{"formula": "monoclinic zirconium(IV) oxide", "case": "Al dopant on a Zr site complexed with a Hf dopant on a Zr site (Al_Zr–Hf_Zr)", "xc": "HSE06", "remark": "the host may rearrange around Al_Zr–Hf_Zr(+1); the host may rearrange around Al_Zr(+1)", "pairing energy (positive means attraction) for Fermi level at the host's own trapped hole's level [eV]": 0.01}
{"formula": "AsCaClSr", "sg": "R3m", "xc": "TASK", "calculated E_g^dir [eV]": 2.844}
{"formula": "Na2O7Pu2Rb", "sg": "Cmcm", "xc": "HSE06", "calculated band gap E_g [eV]": 2.2}
{"formula": "GaGe2Sn", "sg": "I-42d", "xc": "r²SCAN", "electric field gradient (EFG) V_zz at germanium nuclei [×10²¹ V/m²]": -4.13, "electric field gradient asymmetry η at the germanium nucleus": 0.79, "modulus of the germanium nuclear quadrupole coupling e²Qq/h [MHz]": 19.6, "highest NQR transition frequency for Ge [MHz]": 3.09}
{"formula": "AlIn2Ti3", "sg": "P4/mmm", "xc": "r²SCAN", "density [g/cm³]": 6.163, "nearest-neighbor distance averaged over all atoms [Å]": 2.875, "a-axis length [Å]": 2.936, "unit-cell parameter c [Å]": 12.51, "average distance from the Ti site to its 12 nearest neighbors [Å]": 2.941}
{"formula": "F9In3V2", "sg": "R-3c", "xc": "r2SCAN+U", "electron effective mass for density of states calculations [m₀]": 20, "effective density of states for electrons at T = 300 K [cm^-3]": 2.2e+21, "splitting between the lowest CB and the next like-spin CB [eV]": 0.03, "m_h* [m₀]": 38, "m_dh* [m₀]": 27, "300 K effective density of valence-band states N_V [cm^-3]": 3.4e+21}
{"formula": "FrPaAs2", "sg": "R-3m", "xc": "r2SCAN+rVV10", "⟨V_Bader⟩(Fr) [Å3]": 41.7, "⟨V_Bader⟩(Pa) [Å3]": 22.1, "⟨V_Bader⟩(As) [Å3]": 35.1}
{"formula": "palladous sulfate (PdSO4)", "sg": "C2/c", "case": "small hole polaron", "xc": "r²SCAN", "remark": "no self-trapped carrier was found", "self-trapping energy E_ST [eV]": 0.00}
{"formula": "Bi2S2Te", "sg": "R3m", "case": "temperature: 900, bands: hse06, carriers: holes, doping: 19", "xc": "AMSET without the carriers' screening of phonons (r2SCAN's bands fitted to HSE06's, with spin-orbit coupling)", "AMSET-calculated hole mobility μ_h at 900 K [cm²/Vs]": 6, "hole mobility μ_h at 900 K along the second-highest-mobility axis (AMSET) [cm²/Vs]": 7, "fraction of hole scattering due to polar phonons in the pure crystal at 900 K [%]": 89, "polar optical phonon scattering rate of holes in the pure crystal at 900 K [per ps]": 297.7, "μ_h (p = 10¹⁹ cm⁻³, 900 K, AMSET) [cm²/Vs]": 6, "AMSET electrical conductivity at 900 K for a hole concentration of 10¹⁹ cm⁻³ [S/cm]": 24}
{"formula": "YAu2Sn2", "sg": "P21/m", "xc": "r²SCAN", "per-atom electron population of the occupied Y(4d) states": 2.1, "yttrium 4d band centre (filled states only, Fermi level at zero) [eV]": -2.77, "per-atom electron population of the occupied Au(5d) states": 9.6, "gold 5d band centre (filled states only, Fermi level at zero) [eV]": -5.07, "per-atom electron population of the occupied Sn(5s) states": 1.6, "tin 5s band centre (filled states only, Fermi level at zero) [eV]": -7.33}
{"formula": "Mg3NiPd2", "sg": "P4/mmm", "xc": "r²SCAN", "electric field gradient (EFG) V_zz at nickel nuclei [×10²¹ V/m²]": -1.12, "electric field gradient asymmetry η at the nickel nucleus": 0.00, "modulus of the nickel nuclear quadrupole coupling e²Qq/h [MHz]": 4.37, "highest NQR transition frequency for Ni [MHz]": 2.19, "electric field gradient (EFG) V_zz at palladium nuclei [×10²¹ V/m²]": 1.56, "electric field gradient asymmetry η at the palladium nucleus": 0.00}
{"formula": "LaCuOS", "sg": "P4/nmm", "case": "holes", "xc": "r2SCAN + spin-orbit coupling", "maximum S²σ/τ at 300 K [×10¹⁰ W/(m K² s)]": 12, "maximum S²σ/τ at 600 K [×10¹⁰ W/(m K² s)]": 24, "maximum S²σ/τ at 900 K [×10¹⁰ W/(m K² s)]": 34}
{"formula": "BiRh2Sc", "sg": "Fm-3m", "xc": "r²SCAN", "net spin moment [μB/atom]": 0.2}
{"formula": "Rb3TbY2Te6", "sg": "C2/m", "xc": "r2SCAN+rVV10 shifted to the HSE06 gap", "refractive index n for 589 nm light polarised normal to (001)": 2.56, "n_a(589 nm)": 2.81, "refractive index along the b axis at 589 nm": 2.81}
{"formula": "orthorhombic sodium azanide", "xc": "r²SCAN", "electron effective mass [m₀]": 0.47}
{"formula": "K2(HCO3)F·H2O", "sg": "P21/m", "xc": "r²SCAN", "electric field gradient (EFG) V_zz at fluorine nuclei [×10²¹ V/m²]": 4.33, "electric field gradient asymmetry η at the fluorine nucleus": 0.02}